Computed values

compound, space group, system, method, remark, energy barrier for CH4 dissociation from the molecularly adsorbed state (r²SCAN) [eV], r2SCAN CH4(g) dissociative chemisorption barrier [eV], transition-state energy ETS for dissociative adsorption of CH4 (r²SCAN) [eV]
zinc-blende CdTe, F-43m, (110) surface, r2SCAN, "on (110), C next to Cd, H to Cd and Te", 2.40, 2.298, 2.30